Calculated properties

Compound & Symmetry & System & experiment & Method & Remark & Result \\
\hline
CaCuZn$_{2}$ & No. 160 & - & - & r²SCAN & - & plasma energy 6.54 eV; r.m.s. Fermi speed 8.78 ×10⁵ m/s; ρ$_{0λ}$ product 10.8 ×10⁻¹⁶ Ω m²; minimum unscreened plasma frequency 4.25 eV; largest intraband plasma frequency 7.42 eV; ρ × λ (best axis) 8.79 ×10⁻¹⁶ Ω m² \\
CaPd4AuSn2 & R-3m & - & - & r²SCAN & - & Ca 3d projected DOS at the Fermi level (states/eV per Ca atom) 0.23; Pd 4d projected DOS at the Fermi level (states/eV per Pd atom) 0.23; Au 5d projected DOS at the Fermi level (states/eV per Au atom) 0.11; Sn 5s projected DOS at the Fermi level (states/eV per Sn atom) 0.096; Sn 5p projected DOS at the Fermi level (states/eV per Sn atom) 0.46 \\
Ag2GaAlTe4 & I-4 & electrons & - & r²SCAN + spin-orbit coupling & - & S (300 K, doping 1e+18 cm⁻³) -230 μV K⁻¹; S (300 K, doping 1e+19 cm⁻³) -100 μV K⁻¹; S (300 K, doping 1e+20 cm⁻³) -66 μV K⁻¹ \\
Be2TeO5 & C2/c & - & - & r²SCAN & - & mean atomic volume 9.8 Å³ per atom \\
(010) Ca$_{3}$Ir$_{3}$Zn surface & No. 63 & 2 Ca termination above Ir & - & r²SCAN & - & isotropic part of the surface stress tensor (positive for tension) 1.1 N/m \\
NaPF6·H2O & Pnna & - & NaPF6(H2O) (orthorhombic): density = 2.369 g/cm³ & r²SCAN & - & energy above the convex hull 7 meV per atom; crystal binding energy relative to isolated atoms 4.00 eV atom⁻¹; crystal density 2.50 g/cc \\
Tl$_{2}$Ba(CO$_{3}$)$_{2}$ & No. 166 & - & - & r²SCAN & - & energy above the convex hull 52 meV per atom; crystal binding energy relative to isolated atoms 5.23 eV atom⁻¹; crystal density 5.85 g/cc; DFT+SOC formation energy -1.697 eV atom⁻¹ \\
Tl$_{2}$MoO$_{4}$ & No. 5 & - & - & r²SCAN & signs depend on the cell's orientation & lattice-mediated part of the Pockels coefficient r$_{61}$ -2.19 pm/V; lattice-mediated part of the Pockels coefficient r$_{22}$ 1.26 pm/V; lattice-mediated part of the Pockels coefficient r$_{32}$ 0.78 pm/V; lattice-mediated part of the Pockels coefficient r$_{43}$ -1.38 pm/V; lattice-mediated part of the Pockels coefficient r$_{12}$ -0.10 pm/V; lattice-mediated part of the Pockels coefficient r$_{63}$ -0.71 pm/V \\
Ni5Zn2Ge & I4/mmm & - & - & r²SCAN & - & ε$_{2}$^inter(3 eV) 8.3; ε$_{2}$^inter(5 eV) 12 \\
MgSiO$_{3}$ & No. 61 & Mg antisite on the Si site, site 8c at 0.2 0.03 0.84 & - & r²SCAN with HSE06 band edges & - & emission bandwidth at 300 K for electron capture by a center of charge -1 0.77 eV \\
SrDy$_{2}$S$_{4}$ & No. 62 & at 300 K & - & r²SCAN & - & phonon frequency below which 50% of the heat is carried 42 1/cm; phonon frequency below which 90% of the heat is carried 104 1/cm \\
CuIrF6 & P-1 & - & - & r²SCAN+U & - & magnitude of the spin contribution to the copper magnetic moment in the presence of SOC 0.79 μB; spin contribution to the total magnetic moment with SOC 1.82 μB per formula unit \\
In2TeS & R3m & - & - & HSE & - & calculated smallest direct gap 0.91 eV; calculated fundamental gap including spin–orbit effects 0.76 eV \\
MgPt$_{5}$Be$_{4}$ & No. 123 & - & - & G0W0@r²SCAN & - & G0W0 quasiparticle lifetime of electrons 2 eV above the Fermi level 12.2 fs; inelastic mean free path of electrons at 2 eV from one-shot GW 12.8 nm; inelastic mean free path of electrons at 5 eV from one-shot GW 2.5 nm; hot-hole lifetime at 2 eV (G0W0) 18.6 fs; hot-hole inelastic mean free path λ$_{h}$ at 2 eV from one-shot GW 8.83 nm \\
Ba$_{2}$Au$_{6}$InAl & No. 12 & - & - & r²SCAN & - & unscreened Drude ħω_p 3.59 eV; minimum unscreened ħω_p over polarizations 3.09 eV; lowest volume plasmon energy E$_{p}$ 7.65 eV; −ε$_{1}$/ε$_{2}$ at 633 nm 0.52; solar absorptance of an opaque sample 37 %; daylight transmittance of a 10 nm film 32 % \\
Sr$_{2}$CeO$_{4}$ & No. 55 & p-type transport & - & r²SCAN + spin-orbit coupling & - & S (600 K, doping 1e+18 cm⁻³) 768 μV K⁻¹; S (600 K, doping 1e+19 cm⁻³) 570 μV K⁻¹; S (600 K, doping 1e+20 cm⁻³) 373 μV K⁻¹; S (600 K, doping 1e+21 cm⁻³) 185 μV K⁻¹ \\
ScNiAs & F-43m & -1% biaxial strain in the (001) plane & - & rSCAN & - & calculated direct gap E$_{g}$,dir 1.369 eV \\
La$_{4}$CoCu & No. 11 & - & - & r²SCAN & - & bulk elastic modulus 33 GPa \\
BaPd$_{4}$Pt & No. 65 & - & - & r²SCAN & - & hyperbolic spectral bandwidth Δ(ħω) 0.00 eV; avg. Im ε$_{inter}$ for λ from 800 to 2500 nm 32 \\
Sr$_{4}$BiTe$_{3}$ & No. 221 & - & - & r²SCAN+rVV10 & - & ε$_{2}$^inter(3 eV) 2.7; ε$_{2}$^inter(5 eV) 6.7 \\
Na$_{4}$CeIn$_{3}$S$_{8}$ & No. 166 & - & - & r²SCAN & - & saturation magnetization 0.032 T; spin polarization at the Fermi level 74 % \\
MnMo$_{6}$Se$_{8}$ Chevrel phase & - & - & - & r²SCAN & - & main component V$_{zz}$ of the EFG tensor at Mn -10.0 ×10²¹ V/m²; EFG asymmetry (Mn) 0.02; Mn NQCC (absolute value) 79.8 MHz; highest Mn NQR frequency 24.0 MHz; main component V$_{zz}$ of the EFG tensor at Mo 2.73 ×10²¹ V/m²; EFG asymmetry (Mo) 0.44 \\
BeSiSe3 & Cm & no spin & - & r²SCAN+rVV10 & - & calculated smallest direct gap 0.07 eV \\
Ni$_{3}$RuSi$_{4}$ & No. 6 & - & - & r²SCAN & - & CIELAB lightness L* 75; CIELAB a* (+ red, − green) -1; colour coordinate b* 4; C* (CIELAB color) 4 \\